First-principles data

According to DFT-r2SCAN, WNi₆Sn (space group P2₁/m, #11) has a unit-cell volume (Z = 2) of 192.8 Å³.

According to OFR2, TaFeNi₂ (space group P4/mmm, #123) has a unit-cell volume (Z = 1) of 47.64 Å³.

At the vdW-DF3-opt2 level, V2CP2 (space group C2/m) shows a unit-cell volume (10 atoms) of 115.2 Å³.

At the r2SCAN+rVV10 level, Mo₂Sn₂SeS₇ (space group Pm, #6) shows a unit-cell volume of 253.0 Å³ and a number of formula units Z of 1.

At the DFT-PBEsol level, InSnSb₂ (space group R3̄m, #166) shows a unit-cell volume (hexagonal axes) of 334.1 Å³, a number of formula units Z of 3 and a volume per atom of 27.84 Å³.

At the DFT-r2SCAN level, WNiP2 (space group P63/mmc) shows a unit-cell volume of 107.3 Å³, a number of atoms in the cell of 8 and a volume per atom of 13.41 Å³.

According to CHGNet 0.3.0 (machine-learned potential), SnSi₇ (space group P3m1, #156) has a unit-cell volume of 176.9 Å³ and a number of atoms in the cell of 8.

According to DFT-PBE, Cs2Zn3N2Se (space group P6/mmm) has a unit-cell volume of 247.3 Å³ and a number of formula units Z of 1.

At the r2SCAN+rVV10 level, C₁₁H₁₀AuCl₄N (space group P1̄, #2) shows a unit-cell volume (Z = 2) of 651.8 Å³.

According to BLYP, GaBNP (space group P3m1, #156) has a unit-cell volume of 49.93 Å³ and a number of atoms in the cell of 4.

At the r2SCAN+rVV10 level, CaZnPCl (space group P6₃mc, #186) shows a unit-cell volume (8 atoms) of 177.9 Å³.

According to DFT-r2SCAN, Li₃Cu₆Al (space group P2₁/m, #11) has a unit-cell volume of 247.2 Å³, a number of formula units Z of 2 and a volume per atom of 12.36 Å³.